Calculated properties

Calculations on magnesium manganese titanium oxide (MgMnTi3O8) (space group R3m) with r2SCAN+U yield a unit-cell volume (hexagonal axes) of 452.0 Å³, a number of atoms in the cell of 39 and a volume per atom of 11.59 Å³.

Calculations on sodium silver technetium chloride (NaAg2TcCl8) (space group P2/m) with r2SCAN+rVV10 yield a unit-cell volume of 282.5 Å³, a number of formula units Z of 1 and a volume per atom of 23.54 Å³.

With vdW-DF3-opt2, we obtain for TlBiCl6 (space group C2) a unit-cell volume (Z = 2) of 468.3 Å³ and a volume per atom of 29.27 Å³.

Calculations on C15 TaCr2 with LDA+SOC yield a unit-cell volume of 314.3 Å³ and a number of atoms in the cell of 24.